Calculated properties

TlAuS2 (P21/c) | r2SCAN | total spin moment 0.00 μB per formula unit
monoclinic CuCr$_2$Se$_2$O$_{10}$ (C2/m, no. 12) | PBE+U (remark: another spin order may be lower) | total spin moment 5.00 μB per formula unit
rhombohedral CaTi$_4$O$_8$ (R-3m, no. 166) | optB88-vdW (remark: another spin order may be lower) | total spin moment 0.87 μB per formula unit
orthorhombic La$_2$CuSbSe$_4$S (Pnma, no. 62) | r²SCAN+rVV10 | total spin moment 0.00 μB per formula unit
monoclinic FeNiSe$_4$ (P2$_1$/c, no. 14) | LDA | total spin moment 0.00 μB per formula unit
tetragonal titanium beryllide | LDA | total spin moment 0.00 μB per formula unit
TlSe-type InGaTe2 (I4/mcm) | r2SCAN | total spin moment 0.00 μB per formula unit
Hf4FeCuP2 (Pm) | r2SCAN | total spin moment 0.00 μB per formula unit
ZrTi2S6 (P-31m) | r2SCAN | total spin moment 0.00 μB per formula unit
tetragonal EuPdGe$_3$ (I4mm, no. 107) | LDA (VWN) (remark: other calculations of this phase find no net moment) | total spin moment 6.78 μB per formula unit
TiMoCo (P3m1) | r2SCAN (remark: another spin order may be lower) | total spin moment 1.49 μB per formula unit
orthorhombic Hf$_2$ZrN$_4$ (Cmcm, no. 63) | r2SCAN | total spin moment 0.00 μB per formula unit
cubic Ba$_2$FeWO$_6$ (Fm-3m, no. 225) | HSE06 | total spin moment 0.00 μB per formula unit
monoclinic HfV$_2$O$_6$ (C2/m, no. 12) | r2SCAN (remark: other calculations of this phase find no net moment) | total spin moment 2.00 μB per formula unit
ScNi2Ge (Fm-3m) | r2SCAN | total spin moment 0.00 μB per formula unit
hexagonal EuCu (P6$_3$/mmc, no. 194) | optPBE-vdW (remark: another spin order may be lower) | total spin moment 7.30 μB per formula unit
GeSi3 (I-42d) | r2SCAN | total spin moment 0.00 μB per formula unit
monoclinic Li$_2$V$_2$O$_5$(SO$_4$) (Cc, no. 9) | r²SCAN+U | total spin moment 0.00 μB per formula unit
orthorhombic BaRh$_2$Cu$_3$ (Cmcm, no. 63) | r2SCAN | total spin moment 0.00 μB per formula unit
tetragonal Pd$_3$AgGe (P4/nmm, no. 129) | r2SCAN | total spin moment 0.00 μB per formula unit
hexagonal YCl$_3$ (yttrium chloride) (P6$_3$/m, no. 176) | r2SCAN | total spin moment 0.00 μB per formula unit
rhombohedral Ac$_2$BeSnO$_6$ (R-3, no. 148) | r2SCAN | total spin moment 0.00 μB per formula unit
cubic CeSn$_3$ (Pm-3m, no. 221) | HSE06 | total spin moment 1.05 μB per formula unit
orthorhombic SmScO$_3$ (samarium scandate) (Pnma, no. 62) | r²SCAN+rVV10 (remark: 4f moments left out) | total spin moment 0.00 μB per formula unit